First-principles data

r²SCAN+SOC predicts that TaNiB2 [Pnma, no. 62] (remark: The undoped crystal's own electrons and holes change the coefficient by 10 μV/K or more up to 10²¹ per cm³ at 300 K, up to 10²¹ at 600 K and up to 10²¹ at 900 K, and the second set's often at heavier doping and lower temperature too. Those values hang on the overlap, and on giving electrons and holes the same relaxation time. r2SCAN can close a real gap. HSE06 gives these bands no gap) has a Sa (undoped, 300 K) of -1 μV K⁻¹, a Sa (undoped, 600 K) of -2 μV K⁻¹, a Sa (undoped, 900 K) of -5 μV K⁻¹, a Sb (undoped, 300 K) of 1 μV K⁻¹, a Sb (undoped, 600 K) of 4 μV K⁻¹ and a Sb (undoped, 900 K) of 7 μV K⁻¹. r²SCAN+SOC gives Ag4Hg3Sn2Se9 [P1, no. 1] (remark: The undoped crystal's own electrons and holes change the coefficient by 10 μV/K or more up to 10¹⁸ per cm³ at 600 K and up to 10¹⁹ at 900 K, and the second set's often at heavier doping and lower temperature too. Those values, of which some even have their sign reversed, hang on the gap, and on giving electrons and holes the same relaxation time. r2SCAN usually makes a gap too narrow. HSE06 gives these bands a gap of 0.95 eV) an undoped Seebeck coefficient along the third-best conducting direction at 300 K of -736 μV K⁻¹, an undoped Seebeck coefficient along the third-best conducting direction at 600 K of -412 μV K⁻¹ and an undoped Seebeck coefficient along the third-best conducting direction at 900 K of -298 μV K⁻¹. r²SCAN+SOC predicts that ordered SiTe1.5S0.5 [Cm, no. 8] (remark: The undoped crystal's own electrons and holes change the coefficient by 10 μV/K or more up to 10¹⁹ per cm³ at 900 K, and the second set's often at heavier doping and lower temperature too. Those values hang on the gap, and on giving electrons and holes the same relaxation time. r2SCAN usually makes a gap too narrow. HSE06 gives these bands a gap of 1.38 eV) has an intrinsic Seebeck coefficient along the direction of highest electrical conductivity at 600 K of -489 μV K⁻¹, an intrinsic Seebeck coefficient along the direction of highest electrical conductivity at 900 K of -378 μV K⁻¹, an intrinsic S at T = 600 K along the principal axis with the second-largest σ of -515 μV K⁻¹, an intrinsic S at T = 900 K along the principal axis with the second-largest σ of -368 μV K⁻¹, an undoped Seebeck coefficient along the third-best conducting direction at 600 K of -129 μV K⁻¹ and an undoped Seebeck coefficient along the third-best conducting direction at 900 K of -116 μV K⁻¹. HSE06+SOC predicts that HfPdSi [Pnma, no. 62] has a thermopower S (undoped, T = 300 K) of 2 μV K⁻¹, a thermopower S (undoped, T = 600 K) of -1 μV K⁻¹ and a thermopower S (undoped, T = 900 K) of -7 μV K⁻¹. HSE06+SOC gives Tl2CdGeTe4 [I-42m, no. 121] a Sa (undoped, 300 K) of 61 μV K⁻¹, a Sa (undoped, 600 K) of -7 μV K⁻¹, a Sa (undoped, 900 K) of -35 μV K⁻¹, an intrinsic Scc(300 K) of -882 μV K⁻¹, an intrinsic Scc(600 K) of -479 μV K⁻¹ and an intrinsic Scc(900 K) of -322 μV K⁻¹. r²SCAN+SOC gives Sb2SeS2 [R-3m] (remark: The undoped crystal's own electrons and holes change the coefficient by 10 μV/K or more up to 10¹⁸ per cm³ at 600 K and up to 10¹⁹ at 900 K, and the second set's often at heavier doping and lower temperature too. Those values, of which some even have their sign reversed, hang on the gap, and on giving electrons and holes the same relaxation time. r2SCAN usually makes a gap too narrow. HSE06 gives these bands a gap of 0.76 eV) a Sa (undoped, 300 K) of -538 μV K⁻¹, a Sa (undoped, 600 K) of -231 μV K⁻¹, a Sa (undoped, 900 K) of -140 μV K⁻¹, an intrinsic Scc(300 K) of 909 μV K⁻¹, an intrinsic Scc(600 K) of 668 μV K⁻¹ and an intrinsic Scc(900 K) of 516 μV K⁻¹. HSE06+SOC gives monoclinic arsenic(III) selenide [P21/c, no. 14] an intrinsic Seebeck coefficient along the direction of highest electrical conductivity at 900 K of 550 μV K⁻¹, an intrinsic S at T = 900 K along the principal axis with the second-largest σ of -490 μV K⁻¹ and an undoped Seebeck coefficient along the third-best conducting direction at 900 K of -558 μV K⁻¹. r²SCAN+SOC gives SmCdGa [P-62m] (remark: The undoped crystal's own electrons and holes change the coefficient by 10 μV/K or more up to 10²⁰ per cm³ at 300 K, up to 10²¹ at 600 K and up to 10²¹ at 900 K, and the second set's often at heavier doping and lower temperature too. Those values, of which some even have their sign reversed, hang on the overlap, and on giving electrons and holes the same relaxation time. r2SCAN can close a real gap. In the DFT code and without spin-orbit coupling, HSE06 gives these bands no gap) a thermopower S (undoped, T = 300 K) of -17 μV K⁻¹, a thermopower S (undoped, T = 600 K) of -26 μV K⁻¹ and a thermopower S (undoped, T = 900 K) of -23 μV K⁻¹.